Computed values

YMg$_4$Ag$_5$ (P4/mmm); r2SCAN; shear modulus μ: 29.6 GPa; Young's modulus of elasticity: 77.6 GPa; negative ratio of transverse to axial strain: 0.31; mass density: 6.27 g/cm3; bulk modulus: 68.7 GPa; universal anisotropy index A^U: 1.9